Computed values

| formula | symmetry | functional | result |
|---|---|---|---|
| CaOsO2Se | P4/mmm | SevenNet-0 (machine-learned potential) | unit cell volume (5 atoms) 80.69 Å³; volume per atom 16.14 Å³ |
| Cl | C2/m | rVV10 | unit cell volume (4 atoms) 107.5 Å³ |
| C7H5MnNO5 | P21/c | r2SCAN+rVV10 | unit cell volume (76 atoms) 738.7 Å³ |
| Rb2SiH6 | Fm-3m | PET-OMAD-S (machine-learned potential) | unit cell volume (Z = 4) 512.4 Å³ |
| GeSb2Se2Te2 | Imm2 | GGA-PBE | unit cell volume 437.5 Å³; number of formula units Z 2 |
| AlRu2SiY | I4mm | MACE-MPA-0 (machine-learned potential) | unit cell volume (Z = 2) 176.4 Å³; volume per atom 17.64 Å³ |
| Fe7MnN2 | I4/mmm | r²SCAN | unit cell volume 222.5 Å³; number of formula units Z 2; volume per atom 11.13 Å³ |
| MnNi3 | R-3m | SOGGA11 | unit cell volume (hexagonal axes) 147.1 Å³; number of atoms in the cell 12; volume per atom 12.26 Å³ |
| InNi2Y2 | Cmmm | r²SCAN | unit cell volume (Z = 2) 203.4 Å³; volume per atom 20.34 Å³ |
| Ba3Ta2CrO9 | P-3m1 | r²SCAN | unit cell volume (Z = 1) 199.3 Å³ |
| SnVW5 | I4/mmm | r²SCAN | unit cell volume 471.0 Å³; number of atoms in the cell 28 |
| ScAu2Al | Fm-3m | LDA | unit cell volume (16 atoms) 268.2 Å³ |
| Mn2Na3NiO6 | C2 | GGA-PBE | unit cell volume (Z = 2) 252.0 Å³ |
| CaF6NaRb2 | Fm-3m | PET-OMAD-S (machine-learned potential) | unit cell volume (40 atoms) 698.9 Å³ |
| La2ThBe3Si3 | P63/mcm | r2SCAN+rVV10 | unit cell volume (Z = 2) 357.7 Å³ |
| Pu2Br8F | C2/m | r2SCAN+rVV10 | unit cell volume (Z = 2) 782.3 Å³; volume per atom 35.56 Å³ |
| LiPdBe2 | P4/mmm | r²SCAN | unit cell volume (Z = 1) 45.60 Å³ |
| Bi2O2Se | I4/mmm | r²SCAN | unit cell volume 186.2 Å³; number of formula units Z 2; volume per atom 18.62 Å³ |
| TiPtS2Se2 | P2/m | PBE+D3(BJ) | unit cell volume 118.4 Å³; number of atoms in the cell 6 |
| Bi5Sb3 | R3m | PBE+rVV10L | unit cell volume (hexagonal axes) 818.6 Å³; number of formula units Z 3 |
| CdGeS2 | I4/mcm | GGA-PBEsol | unit cell volume 399.7 Å³; number of formula units Z 4 |
| C2NbSi | P3m1 | GGA-PBE | unit cell volume (Z = 2) 98.88 Å³ |
| Cu3Rh | Cmmm | GGA-PBEsol | unit cell volume 96.12 Å³; number of atoms in the cell 8 |
| BaFe2OS2 | Pmmn | r²SCAN | unit cell volume 244.0 Å³; number of atoms in the cell 12 |